1. (100)-oriented tetragonal Cs2PtH4 surface [P42/mnm, tetragonal], 6.1 Å film: hybrid DFT (HSE06) film thickness (nucleus to nucleus) 4.999 angstrom, minimum nearest-neighbour distance 1.640 angstrom